Computed values

tetragonal WMn$_2$Al (space group P4/mmm, #123) by PBEsol+SOC -> electronic density of states near the Fermi level (within about 0.2 eV) 1.004 states/eV per atom, highest spin moment of any atom 0.418 μ_B, largest absolute orbital contribution to an atom's magnetic moment 0.029 μ_B
tetragonal Lu$_2$IrCo (space group P4/mmm, #123), at a pressure of 5 GPa by LAK -> electronic density of states near the Fermi level (within about 0.2 eV) 0.331 states/eV per atom, Fermi-surface average of v$_F$ 6.040 10⁵ m/s, spin polarization near the Fermi level 4.58 %, highest spin moment of any atom 1.392 μ_B
Hf2NbCN2 (space group I4mm), (110) surface, 9.0 Å film by rMS-RPBEl -> electronic density of states near the Fermi level (within about 0.2 eV) 0.318 states/eV per atom
monoclinic ordered Sn$_{0.5}$Si$_{3.5}$C (space group Cm, #8) by DFT (PBEsol) -> electronic density of states near the Fermi level (within about 0.2 eV) 0.065 states/eV per atom
Zr2GeC (space group R3m) by hybrid DFT (HSE06) -> electronic density of states near the Fermi level (within about 0.2 eV) 0.353 states/eV per atom, Fermi-surface average of v$_F$ 6.502 10⁵ m/s, shear modulus (VRH average) 97.44 GPa, polycrystalline Young's modulus (Hill) 240.1 GPa, elastic stiffness constant C$_{11}$ 278.7 GPa, elastic stiffness constant C$_{12}$ 77.45 GPa
orthorhombic IrPtCu$_2$Al$_2$ (space group Fmm2, #42) by rSCAN -> electronic density of states near the Fermi level (within about 0.2 eV) 0.470 states/eV per atom
orthorhombic Nb$_3$TiN$_3$ (space group Immm, #71) by hybrid DFT (HSE06) -> electronic density of states near the Fermi level (within about 0.2 eV) 0.347 states/eV per atom
In2SiS (space group R-3m) by r2SCAN+SOC -> electronic density of states near the Fermi level (within about 0.2 eV) 0.386 states/eV per atom, Fermi-surface average of v$_F$ 8.135 10⁵ m/s